Computed values

We ran r²SCAN on the Mn-Au-Zn compound MnAuZn3 (Cmcm) and found that its largest spin moment within a sphere is 3.96 μB. We ran r²SCAN on Cd2MoWO8 (I-4) and found that its computed band gap is 3.02 eV. When the Ba-Sr-Ga compound BaSr2Ga (P4/mmm) is calculated with PBEsol, the elastic Debye temperature is 163.0 K. We ran r²SCAN on the Y-Pd-Zn compound Y4Pd2Zn5 (P2/m) and found that its energy of formation is -0.50 eV per atom. We ran r²SCAN shifted to the HSE06 gap on B3 beryllium telluride and found that its onset of direct absorption at 10 per μm is 4.55 eV, its direct absorption at 589 nm is 0.00 per μm and its efficiency of an ideal solar cell 0.5 μm thick by direct absorption is 0.0 %. When ZrV2 (P63/mmc) is calculated with r²SCAN, the plasma frequency is 2.89 eV, the rms Fermi velocity is 2.19 ×10⁵ m/s, the resistivity times mean free path is 14.6 ×10⁻¹⁶ Ω m², the lowest plasma frequency is 2.46 eV, the highest plasma frequency is 3.08 eV and the resistivity times mean free path along best axis is 13.4 ×10⁻¹⁶ Ω m². We ran r²SCAN+rVV10 on SrBi2S4 (Cmcm) and found that its electrons per atom (filled shells, Bi 6s) is 2.0, its band centre from the valence band top (filled shells, Bi 6s) is -9.95 eV, its electrons per atom (filled shells, Bi 6p) is 2.1, its electrons per atom (filled shells, S 3p) is 4.9 and its band centre from the valence band top (filled shells, S 3p) is -2.11 eV. When the (110) facet of yttrium copper oxide YCu7O12 (Im-3) (half a layer of O termination above O, from the bulk band edges) is calculated with r²SCAN, the surface ionization energy is 6.22 eV.